Calculated properties

Formula	Symmetry	Case	Functional	Result	lab value
GdH9Re	No. 187	-	r2SCAN	calculated band gap 0.0 eV	-
CuF6FeLi	No. 7	-	r2SCAN	spin polarisation of a current along its best direction 0.0 %; largest altermagnetic splitting 0.00 eV; mean altermagnetic splitting 0.000 eV; lead of the best altermagnetic order over the best other -0.6 meV per magnetic atom	-
B4BeLiN5	No. 57	-	HSE06	calculated least direct gap 5.20 eV	-
β-B4CaO7	-	-	G₀W₀@r2SCAN, before the exciton	calculated band gap by G0W0, before the exciton 10.65 eV	-
KPt2S3	No. 166	-	HSEsol	formation energy -0.8 eV per atom	-
BaHg	No. 166	-	PET-OMAD-S (machine-learned potential)	elastic constant C44 13.05 GPa; highest zone-centre vibration of the computed cell 76.70 cm⁻¹; Poisson's ratio (Hill average) 0.276; longitudinal speed of sound in a polycrystal 2.360 km/s; transverse speed of sound in a polycrystal 1.313 km/s; elastic Debye temperature 133.9 K	-
Sb2O3	Pccn	-	r2SCAN	electronic permittivity 5.07	-
BF4Li	No. 85	-	r2SCAN+rVV10	calculated band gap 8.6 eV	-
IrNbSi	No. 216	-	r2SCAN	formation energy -0.8 eV per atom	-
O6PdSr2Ti	No. 12	-	PBEsol	density 5.99 g/cm³	-
Ag2PbS2	No. 164	-	vdW-DF-C09	lowest optical phonon at the zone centre (negative if imaginary) 60.64 cm⁻¹	-
BiPb	No. 123	-	PBEsol	net magnetic moment 0.0 μB per atom	-
GeS3Sn	No. 14	ultrathin sheet, 1-layer-thick film	rev-vdW-DF2	cleavage energy 0.4 J/m²	-
Cl3In	No. 167	-	HSE06@PBE	calculated smallest direct gap 3.289 eV	-
CsKLa2O4	No. 12	-	PBEsol	volume 20 Å³ per atom	-
LiLuTe2	No. 164	-	r2SCAN+rVV10	volume 27 Å³ per atom	-
ordered Sn0.25Si0.75O2	No. 71	-	LDA	mean electron effective mass 0.36 electron masses	-
D019 Ni3Zr	-	-	PW91	density of states within about 0.2 eV of the Fermi level 0.293 states/eV per atom	-
MoSnTi	No. 63	-	r2SCAN	energy above competing phases 88 meV/atom; states at Fermi level 0.43 per eV per atom	-
Cr2F5	C2/m	-	r2SCAN+U	net magnetic moment 1.0 μB per atom	-
Cl3Zr	No. 12	-	r2SCAN+D4	calculated least direct gap 0.79 eV	-
CdSe4ThTl2	No. 10	-	r2SCAN	net magnetic moment 0.0 μB per atom	-
AlBN2	No. 156	-	PBEsol	elastic constant C13 112.5 GPa; elastic constant C33 640.2 GPa; elastic constant C44 120.3 GPa; Poisson's ratio (Hill average) 0.261; Vickers hardness (empirical estimate) 21.71 GPa; longitudinal speed of sound in a polycrystal 11.55 km/s	-
F3La	No. 194	-	r2SCAN+rVV10	formation energy -4.5 eV per atom	F3La (P-3c1): formation enthalpy = -4.39 eV/atom (298 K)